DFT results

Q: What does DFT (PBEsol) give for AuCd in P-6m2, no. 187?
A: The unit cell volume is 36.58 Å³ and the number of formula units Z is 1.